DFT results

We ran PBEsol on GeN4SiSn [Pm, monoclinic] and found that its conventional cell volume (Z = 2) is 180.4 Å³.